AcSI in R-3m, at 600 K
functional: r2SCAN+rVV10
lattice thermal conductivity along the a axis within a single 100 nm grain: 1.5 W m⁻¹ K⁻¹
intragrain lattice thermal conductivity along b for a grain size of 100 nm: 1.5 W m⁻¹ K⁻¹
κ_L along c in a single 100 nm grain: 0.27 W m⁻¹ K⁻¹